Computed values

We ran r2SCAN+U on rhombohedral SrNi2(AsO4)2 (R-3, #148) (300 K) and found that its κph is 1.7 W/mK, its kL (no isotope scattering) is 1.8 W/mK, its phonon thermal conductivity κph in grains of size 100 nm is 1.6 W/mK, its lattice thermal diffusivity αL is 0.68 mm²/s and its volumetric heat capacity at constant volume is 2.56 MJ/(m³ K).
When SrCuInSe3 (P21/m) (at 300 K) is calculated with r2SCAN+rVV10, the κph ∥ a is 1.1 W/mK, the phonon thermal conductivity along b is 1.9 W/mK and the LTC along the c-axis is 1.3 W/mK.
We ran r2SCAN meta-GGA on orthorhombic LaGaOS2 (Pbcm, #57) (300 K) and found that its κph ∥ a is 2.3 W/mK, its phonon thermal conductivity along b is 2.5 W/mK and its LTC along the c-axis is 3.0 W/mK.
When monoclinic BaYInO4 (P21/c, #14) (600 K) is calculated with r2SCAN meta-GGA, the κph is 2.0 W/mK, the kL (no isotope scattering) is 2.0 W/mK, the phonon thermal conductivity κph in grains of size 100 nm is 1.6 W/mK, the lattice thermal diffusivity αL is 0.78 mm²/s, the volumetric heat capacity at constant volume is 2.57 MJ/(m³ K) and the heat-capacity-weighted mean anharmonic linewidth relative to frequency (%) is 7.4.